Calculated properties

formula  symmetry  theory  absorptive part ε_2 of the interband dielectric function averaged from 800 to 2500 nm
Mg2ZrGa  P4/mmm, #123  r2SCAN  23
Ti3ZnC  C2/m, #12  r2SCAN  33